Simulation summary

Q: What does DFT (PBEsol) give for PaBC (#63)?
A: The phonon-limited TCR at 300 K is 0.49 % per K.

Q: What does DFT (PBEsol) give for Ti2SiAs3 (#115)?
A: The phonon-limited TCR at 300 K is 0.38 % per K and the phonon-limited resistivity–density product at 300 K is 188.4 μΩ cm g/cm³.